First-principles data

| Crystal | Space group | System | Theory | Remark | Result | measured |
|---|---|---|---|---|---|---|
| C14H10Cl2Cu2N4 | P21/c | - | r2SCAN+rVV10 | - | elastic stiffness constant C44 24.7 GPa; elastic stiffness constant C55 4.1 GPa; elastic stiffness constant C66 5.4 GPa; elastic stiffness constant C15 -0.7 GPa; elastic stiffness constant C25 0.7 GPa; elastic stiffness constant C35 -6.0 GPa | - |
| BaVTeO6 | P-31c | (10-11) surface | r2SCAN meta-GGA | - | surface ionization potential (IP) 4.9 eV | - |
| BaSrMo2O6 | Fm-3m | neutral O vacancy defect, O-rich conditions | r2SCAN meta-GGA | - | formation enthalpy 5.7 eV | - |
| double perovskite La2MgGeO6 | - | Ge-site Al | r2SCAN with HSE06 band edges | - | N_unpaired (q = +1) 0.00; N_unpaired (q = 0) 1; N_unpaired (q = -1) 0.00 | - |
| Ca2SnO4 | Imma | Ca-site Li, Wyckoff site 4e at 0, 0.25, 0.61, growth conditions giving the lowest defect formation energy | r2SCAN with HSE06 band edges | further charges may be stable | defect formation energy at the valence band maximum (q = +1) 2.06 eV; defect formation energy at the valence band maximum (q = 0) 1.75 eV; defect formation energy at the valence band maximum (q = -1) 2.86 eV | - |
| Mg2SiO4 | I-42d | at 3 GPa | r2SCAN+D3(BJ)-ATM | - | wavenumber of the lowest-lying optical phonon at the Brillouin zone centre (negative if imaginary) 152.5 cm-1; mean clamped-ion dielectric constant 2.683; orientationally averaged refractive index in the long-wavelength limit 1.638; Δn (ne − no) -0.017 | Mg2SiO4 (forsterite) at ambient pressure: refractive index = 1.67 (at 589 nm, single value for birefringent crystal); Mg2SiO4 (forsterite, Pnma) at ambient pressure: size of the birefringence = 0.035 (at 589 nm, gamma minus alpha) |
| CaAuSi | P-6m2 | - | r2SCAN meta-GGA | - | visible light transmittance of a 10 nm film 41 %; bandwidth of hyperbolic dispersion 0.28 eV; interband ε2 averaged over 800–2500 nm 12 | - |
| SrIr3Ga2 | P6/mmm | - | r2SCAN meta-GGA | - | mean atomic volume 18 Å³ per atom | - |
| CH4N2Se | Pmc21 | +1.8% shear strain between [100] and [001] | rVV10 | - | mh* (harmonic average over directions) 1.028 m0; strain-induced change in total energy 0.033 meV/atom; τ 0.016 GPa | - |
| BiCuOS | P4/nmm | - | HSE06 + spin-orbit coupling | - | ratio of a-axis electrical conductivity to relaxation time at 600 K without doping 0.00093 ×10¹⁸ per Ω m s; ratio of a-axis electrical conductivity to relaxation time at 900 K without doping 0.041 ×10¹⁸ per Ω m s; undoped conductivity σ along lattice vector c divided by scattering time τ at 600 K 0.00037 ×10¹⁸ per Ω m s; undoped conductivity σ along lattice vector c divided by scattering time τ at 900 K 0.013 ×10¹⁸ per Ω m s | - |
| K4Ag2AsP | Amm2 | - | r2SCAN+rVV10 shifted to the HSE06 gap | - | n∞ 2.55; optical permittivity ε_opt 6.50; RI at 589 nm 3.14; zero-frequency electronic birefringence Δn(0) 0.438; Δn(589 nm) 0.938; direct absorption onset at α = 1 μm⁻¹ 2.21 eV | - |
| Ag2AuSn4 | C2/m | - | r2SCAN meta-GGA | - | calculated electronic band gap Eg with SOC included 0.00 eV | - |
| Sr3CaPtO6 | R-3c | - | HSE06 hybrid DFT | - | calculated smallest valence-to-conduction band separation at the same k-point 4.16 eV; calculated electronic band gap Eg with SOC included 4.14 eV; calculated lowest direct energy gap with spin–orbit effects 4.14 eV | - |
| Zn2WO4 | C2/c | antisite Zn on the W sublattice | r2SCAN with HSE06 band edges | further charges may be stable | full width at half maximum of the emission band at room temperature for hole capture at charge -2 0.35 eV | - |
| ZrSeF2 | P-1 | - | r2SCAN+rVV10 | - | density ρ 5.05 g/cc; energy relative to competing phases 39 meV/atom; cohesive energy 5.72 eV atom⁻¹ | - |
| ZnPdPt2O6 | Cmmm | at 300 kelvin | r2SCAN meta-GGA | - | κ_lat 21 W/(m·K); isotopically pure lattice thermal conductivity 21 W/(m·K); lattice thermal conductivity at a grain size of 100 nm 11 W/(m·K); phonon thermal diffusivity 7.6 mm²/s; heat capacity at constant volume (Cv) 2.72 MJ/(m³ K); heat-capacity-weighted anharmonic linewidth (% of frequency) 1.3 | - |
| CsH5P2O6 | C2/c | - | r2SCAN meta-GGA | has imaginary modes; without LO-TO splitting | highest phonon wavenumber at q = 0 (without LO–TO splitting) 2797 cm-1 | - |
| ZrSn2PtSe8 | P2/m | at 4 GPa | HSE12 | - | calculated electronic band gap 0.7 eV | - |
| Zn4B2S6O25 | P-3 | - | r2SCAN meta-GGA | - | centroid of the Zn-projected phonon DOS 163 cm-1; centroid of the B-projected phonon DOS 820 cm-1; centroid of the S-projected phonon DOS 698 cm-1; centroid of the O-projected phonon DOS 536 cm-1 | - |
| weberite-type Na2MgGaF7 | - | - | r2SCAN shifted to the HSE06 gap | - | n∞ 1.37; optical permittivity ε_opt 1.88; RI at 589 nm 1.38; zero-frequency electronic birefringence Δn(0) 0.005; Δn(589 nm) 0.005; νd 110 | - |
| Li2MnSiS4 | I-4 | (112) surface | r2SCAN meta-GGA | - | specific surface energy 0.7 J/m^2 | - |
| AlP0.25As0.75/Al0.6875In0.3125P heterojunction (substrate: GaAs(001)) | - | - | HSE06 + spin-orbit coupling | - | electron barrier from AlP0.25As0.75 into Al0.6875In0.3125P -0.022 eV; hole barrier from AlP0.25As0.75 into Al0.6875In0.3125P 0.168 eV; calculated band gap of AlP0.25As0.75 1.941 eV; calculated band gap of Al0.6875In0.3125P 2.087 eV | - |
| MgCdS2 | Cm | - | r2SCAN meta-GGA | - | centroid of the Mg-projected phonon DOS 259 cm-1; centroid of the Cd-projected phonon DOS 99 cm-1; centroid of the S-projected phonon DOS 243 cm-1 | - |
| W4SO7 | R3 | - | PET-OMat-S (machine-learned potential) | - | wavenumber of the lowest-lying optical phonon at the Brillouin zone centre (negative if imaginary) 110.0 cm-1 | - |